{"compound": "triclinic ordered Sr2AsCl0.5Br0.5", "space_group": "P-1, #2", "method": "HSEsol", "remark": "doubtful: it includes the strain energy of another functional's geometry", "configurational energy relative to the ordered P2/m structure containing 46% unlike pairs [meV atom⁻¹]": 34.05}